At the DFT-PBEsol level, Au<sub>2</sub>F<sub>6</sub>Ti (space group P-31m) shows a mean electron effective mass of 0.76 electron masses.
According to DFT-HSE06, BiCuRb<sub>2</sub> (space group Cmcm) has a mean electron effective mass of 0.18 electron masses.
According to r2SCAN, without spin-orbit coupling, over all directions, AcCrS<sub>3</sub> (space group Pnma) has a mean electron effective mass of 0.94 electron masses.
At the r2SCAN+rVV10 level, BrIPtTe (space group P2<sub>1</sub>/m) shows a mean electron effective mass of 0.37 electron masses.
At the DFT (LDA) level, F<sub>6</sub>NO<sub>2</sub>P (space group C2/m) (at 2 GPa) (remark: doubtful) shows a mean electron effective mass of 9.18 electron masses.
According to DFT-r2SCAN, langasite-type CTAS has a mean electron effective mass of 3.20 electron masses.
At the SCAN level, AsLi<sub>2</sub>S<sub>4</sub>Tl (space group I-42m) shows a mean electron effective mass of 0.89 electron masses.
According to TASK, GaAl2P2Sb (space group I-4m2) has a mean electron effective mass of 0.32 electron masses.